Calculations on Mg2VTaN4 (magnesium vanadium tantalum nitride) in P2/m, No. 10 with PBEsol+DMFT yield an electronic heat capacity coefficient of 31.888 mJ/(mol K²). Calculations on HfMoSn2Se8 in C2/m (-1.5% biaxial strain in the (010) plane) with PBEsol+DMFT yield an electronic heat capacity coefficient of 37.21 mJ/(mol K²). With PBEsol+DMFT, we obtain for AuRhIr2Ba2B4 in C222, No. 21 an electronic heat capacity coefficient of 8.24 mJ/(mol K²). Calculations on NiSi2 (nickel silicide) in Fm-3m, No. 225 with PBEsol+DMFT yield an electronic heat capacity coefficient of 2.082 mJ/(mol K²). With PBEsol+DMFT, we obtain for TaV3N4 (tantalum vanadium nitride) in Cmm2, No. 35 an electronic heat capacity coefficient of 1.736 mJ/(mol K²). With PBEsol+DMFT, we obtain for Co2Pt in Cm an electronic heat capacity coefficient of 58.56 mJ/(mol K²). With PBEsol+DMFT, we obtain for NiYSe in Amm2 an electronic heat capacity coefficient of 5.052 mJ/(mol K²). Calculations on TiTa3Si2 (titanium tantalum silicide) in Fmm2, No. 42 (+1.5% isotropic strain within the (001) plane) with PBEsol+DMFT yield an electronic heat capacity coefficient of 9.570 mJ/(mol K²).